DFT-r2SCAN predicts that Zn2Ba2Si3 (No. 63) has an unscreened Drude plasma energy of 2.46 eV, an unscreened plasma energy (minimum over polarisation directions) of 1.26 eV, a lowest bulk plasmon energy of 12.18 eV, a total solar absorptance of an opaque surface of 50 %, a fraction of daylight transmitted by a 10-nm-thick film of 16 % and a hyperbolic window width of 0.00 eV. DFT-r2SCAN predicts that Ga3Ca2Sr (No. 65) has an unscreened Drude plasma energy of 5.93 eV, an unscreened plasma energy (minimum over polarisation directions) of 5.69 eV, a lowest bulk plasmon energy of 11.16 eV, a quasi-static Q_LSPR (−ε_1/ε_2) at 633 nm of 1.0, a total solar absorptance of an opaque surface of 31 % and a fraction of daylight transmitted by a 10-nm-thick film of 41 %. DFT-r2SCAN gives NiIrSn4 (P4/mmm) an unscreened Drude plasma energy of 5.06 eV, an unscreened plasma energy (minimum over polarisation directions) of 4.66 eV, a lowest bulk plasmon energy of 15.68 eV, a total solar absorptance of an opaque surface of 42 %, a fraction of daylight transmitted by a 10-nm-thick film of 21 % and a hyperbolic window width of 0.00 eV. DFT-r2SCAN predicts that Zn5Au4Ni (No. 123) has an unscreened Drude plasma energy of 8.03 eV, an unscreened plasma energy (minimum over polarisation directions) of 7.21 eV, a lowest bulk plasmon energy of 11.60 eV, a quasi-static Q_LSPR (−ε_1/ε_2) at 633 nm of 1.0, a total solar absorptance of an opaque surface of 22 % and a fraction of daylight transmitted by a 10-nm-thick film of 32 %. DFT-r2SCAN gives Zn3IrBa (No. 129) an unscreened Drude plasma energy of 4.47 eV, a lowest bulk plasmon energy of 12.17 eV, a total solar absorptance of an opaque surface of 58 %, a fraction of daylight transmitted by a 10-nm-thick film of 50 %, a hyperbolic window width of 0.00 eV and an average interband ε₂ between 800 and 2500 nm of 4.8. DFT-r2SCAN predicts that Ag3Pd2Y3 (No. 189) has an unscreened Drude plasma energy of 3.88 eV, an unscreened plasma energy (minimum over polarisation directions) of 3.73 eV, a lowest bulk plasmon energy of 10.81 eV, a quasi-static Q_LSPR (−ε_1/ε_2) at 633 nm of 0.49, a total solar absorptance of an opaque surface of 39 % and a fraction of daylight transmitted by a 10-nm-thick film of 39 %. DFT-r2SCAN gives AlGaCuSr (No. 160) an unscreened Drude plasma energy of 4.85 eV, an unscreened plasma energy (minimum over polarisation directions) of 4.09 eV, a lowest bulk plasmon energy of 12.14 eV, a quasi-static Q_LSPR (−ε_1/ε_2) at 633 nm of 0.22, a total solar absorptance of an opaque surface of 43 % and a fraction of daylight transmitted by a 10-nm-thick film of 35 %. DFT-r2SCAN predicts that ZrIrZn11 (C2/m) has an unscreened Drude plasma energy of 4.08 eV, an unscreened plasma energy (minimum over polarisation directions) of 3.74 eV, a lowest bulk plasmon energy of 13.83 eV, a quasi-static Q_LSPR (−ε_1/ε_2) at 633 nm of 0.15, a total solar absorptance of an opaque surface of 38 % and a fraction of daylight transmitted by a 10-nm-thick film of 25 %.